Calculated properties

- BeZn4S3Te2 (space group R3m): PET-OMat-S (machine-learned potential) lowest optical phonon at the zone centre (negative if imaginary) 32.49 cm⁻¹
- NiAs-type TiSe: DFT (PBEsol) lowest optical phonon at the zone centre (negative if imaginary) 174.7 cm⁻¹
- TiPtCu2 (space group P4/mmm): PET-OMat-S (machine-learned potential) lowest optical phonon at the zone centre (negative if imaginary) 88.51 cm⁻¹
- LaIrSi3 (space group I4mm): PET-OMat-S (machine-learned potential) lowest optical phonon at the zone centre (negative if imaginary) 111.5 cm⁻¹
- BeHg2ZnTe4 (space group R3m), -1.2% (10-10) biaxial strain: DFT (PBEsol) lowest optical phonon at the zone centre (negative if imaginary) 16.29 cm⁻¹
- Fe2CoPtNi2 (space group P4mm), -0.8% (110) biaxial strain: PET-OMat-S (machine-learned potential) lowest optical phonon at the zone centre (negative if imaginary) 75.93 cm⁻¹
- Cu3N (space group Pm-3m), uniaxial strain ∥ [111]: -1.5%: DFT (PBEsol) lowest optical phonon at the zone centre (negative if imaginary) 85.57 cm⁻¹
- Ag3Cd (space group Pm-3m), keeping the Ag3In lattice: hybrid DFT (HSE06) lowest optical phonon at the zone centre (negative if imaginary) 95.76 cm⁻¹